[r²SCAN] Y5AgTe4 (space group I4/m), (001) surface: non-dissociative H2 adsorption energy with the r2SCAN functional = -0.22 eV